Calculated properties

Formula & Space group & Case & Method & Remark & Result \\
\hline
amorphous Fe53Co36Nb11 & - & - & r2SCAN & a learned potential made the glass & mass density 8.234 g/cm^3; average atomic coordination 12.73; mean nearest-neighbour bond distance 2.607 angstrom; ΔE$_f$ 0.080 eV per atom \\
amorphous Ti63Bi15Si13Nb9 oxide & - & - & r²SCAN+rVV10 & a learned potential made the glass & mass density 4.655 g/cm^3; Young's modulus 97.762 GPa; ⟨CN_cation⟩ 5.430; mean nearest-neighbour bond distance 1.973 angstrom; ΔE$_f$ -2.959 eV per atom \\
melt-quenched amorphous In–Zn–Al–O (35 at.% In, 3.3 at.% Zn, 2.4 at.% Al and 59.3 at.% O) & - & - & r²SCAN+rVV10 & a learned potential made the glass & mass density 6.681 g/cm^3; Young's modulus 113.062 GPa; ⟨CN_cation⟩ 5.518; mean nearest-neighbour bond distance 2.135 angstrom; ΔE$_f$ -1.854 eV per atom \\
ZrTiB4 & P6/mmm & - & r2SCAN & - & ρ 5.37 g/cm^3; energy relative to competing phases 19 meV atom⁻¹; cohesive energy of the solid 6.93 eV per atom; density of states at the Fermi energy 0.11 per eV per atom \\
triclinic Hf$_7$Ge$_{15}$O$_{40}$(BO$_4$)(AsO$_4$) & P1 & spin-restricted & r2SCAN & - & ρ 5.38 g/cm^3; cohesive energy of the solid 5.73 eV per atom \\
orthorhombic ScIn$_3$F$_6$ & Fmmm & - & r2SCAN & - & ρ 4.40 g/cm^3 \\
tetragonal Fr$_4$MnCl$_6$ & I4/mmm & - & r²SCAN+U+rVV10 & - & ρ 4.75 g/cm^3; energy relative to competing phases 21 meV atom⁻¹ \\
triclinic Li$_{18}$Cd$_{11}$Sn$_{10}$S$_{38}$ & P1 & - & r2SCAN & - & ρ 3.46 g/cm^3; energy relative to competing phases 26 meV atom⁻¹; cohesive energy of the solid 3.37 eV per atom \\
trigonal Cs$_2$LiInCl$_6$ & P$\bar{3}$m1 & - & r2SCAN & - & ρ 3.429 g/cm^3; ⟨d$_{NN}$⟩ 2.761 angstrom; lattice parameter a 7.337 angstrom; c lattice constant 6.236 angstrom; ⟨d$_{NN}$⟩ (In site, 6-fold coordination) 2.527 angstrom \\
melt-quenched amorphous Al–La–Ca–O (32.3 at.% Al, 6.1 at.% La, 2 at.% Ca and 59.6 at.% O) & - & - & r²SCAN+rVV10 & a learned potential made the glass & mass density 3.803 g/cm^3; Young's modulus 127.248 GPa; ⟨CN_cation⟩ 4.962; mean nearest-neighbour bond distance 1.993 angstrom; ΔE$_f$ -3.327 eV per atom \\
Cu5InTe4 & P1 & - & r²SCAN+rVV10 & - & ρ 6.80 g/cm^3; energy relative to competing phases 66 meV atom⁻¹; cohesive energy of the solid 3.44 eV per atom; density of states at the Fermi energy 0.02 per eV per atom \\
trigonal Ga$_4$N$_3$Sb & P3m1 & - & r2SCAN & - & ρ 5.878 g/cm^3; ⟨d$_{NN}$⟩ 2.043 angstrom; lattice parameter a 3.167 angstrom; c lattice constant 14.40 angstrom; ⟨d$_{NN}$⟩ (Sb site, 4-fold coordination) 3.053 angstrom \\
orthorhombic MnCo$_2$CuInSi & Pmmn & - & r2SCAN & - & ρ 7.87 g/cm^3; energy relative to competing phases 67 meV atom⁻¹; cohesive energy of the solid 4.22 eV per atom; density of states at the Fermi energy 0.32 per eV per atom \\
tetragonal AgCa$_2$GaTe$_4$ & I$\bar{4}$2m & - & r2SCAN & - & ρ 4.275 g/cm^3; ⟨d$_{NN}$⟩ 2.773 angstrom; lattice parameter a 6.640 angstrom; c lattice constant 13.54 angstrom; ⟨d$_{NN}$⟩ (Ca site, 4-fold coordination) 3.042 angstrom \\
cubic Sr$_3$CdO$_4$ & Pm$\bar{3}$m & - & r2SCAN & - & ρ 5.65 g/cm^3; energy relative to competing phases 39 meV atom⁻¹; cohesive energy of the solid 4.73 eV per atom \\
melt-quenched amorphous Si–Ba–O (25.1 at.% Si, 12.4 at.% Ba and 62.5 at.% O) & - & - & r²SCAN+rVV10 & a learned potential made the glass & mass density 3.70 g/cm^3 \\